## Cs2SiH5F (I4mm)
r2SCAN meta-GGA results
calculated electronic band gap: 3.4 eV

## Nb3Mn4B7 (Cmcm)
r2SCAN meta-GGA results
volume: 10 Å3/atom

## NaCmF4 (P3)
r2SCAN meta-GGA results
conduction-band density-of-states effective mass: 15 m0
effective density of states at the conduction band edge at 300 K: 1.5e+21 cm⁻³
spacing of the two lowest conduction bands in the spin channel of the CBM: 0.05 eV
exchange splitting between the conduction band minima of the two spin channels: 0.09 eV
density-of-states mass md* for holes: 35 m0
effective density of states in the valence band at 300 K: 5.3e+21 cm⁻³

## Nb(110)–SrF2(111) interface
r²SCAN+rVV10 results
remark: this method failed a lab check: a work of adhesion's change between two substrates
separation work: 0.610 J m-2
Wad (capped at 2γ_metal): 0.612 J m-2
contact angle θ: 139 °

## Mg4Cu2In3 (C2/m)
r2SCAN meta-GGA results
lightness (L*): 88
a* coordinate in CIELAB color space: 0.00
color parameter b*: -3
chroma C*: 3

## MgMnGe (100) (P4/nmm), MgMnGe termination above MgMnGe
r2SCAN meta-GGA results
magnetization integrated within the sphere around each topmost Mn atom: 3.85 μB

## GaAl2N3 (I4/mmm), -2.4% biaxial strain in the (001) plane
GGA-PBEsol results
lowest optical-branch frequency at the BZ center (negative for an imaginary mode): 208.5 1/cm
lattice thermal conductivity at 300 K, averaged over x, y and z: 31.78 W/(m K)
basal-plane (⊥ c) lattice thermal conductivity at T = 300 K: 37.19 W/(m K)
average κL at 300 K (isotopically pure): 32.02 W/(m K)

## ordered RbTe0.5Se0.5 (Pnma)
r²SCAN+rVV10 results
calculated electronic band gap: 1.7 eV

## NiPtTe10 (C2/m)
PET-OMat-S (machine-learned potential) results
bulk modulus B0: 26 GPa

## BeS(110) on a Gd2Ti2O7(110) substrate
r²SCAN+rVV10 with HSE06 band edges results
remark: 4f levels left out
barrier height for holes going from BeS to Gd2Ti2O7: 1.01 eV
barrier height for electrons going from Gd2Ti2O7 to BeS: 0.60 eV

## Y2ZrGeTe6 (P-1)
r²SCAN+rVV10 results
magnetization M: 0.0 μB/atom

## Zr12TiZn3 (P4/mmm)
r2SCAN meta-GGA results
calculated electronic band gap: 0.0 eV

## PbGa12O19 (P63/mmc)
HSE06 hybrid DFT results
calculated electronic band gap: 4.0 eV

## Ba2ZrRuO6 (Fm-3m), copper dissolved at low concentration
r2SCAN meta-GGA results
remark: it replaces Zr
ΔH_sol at saturation: -0.41 eV
ΔV: -0.8 Å³ per solute atom
magnetic moment m of the solute: 0.2 μB

## HfZrO4 (Pc), Ga on Hf's site next to Ti on Hf's site, an ordered alloy
HSE06 hybrid DFT results
pairing energy (energy released on pairing) for Fermi level in the middle of the gap: 0.19 eV
pairing energy (energy released on pairing) for neutral pair from neutral constituents: 0.29 eV

## BaTeS2 (Imm2)
r²SCAN+rVV10 results
splitting of the top two valence bands: 1.58 eV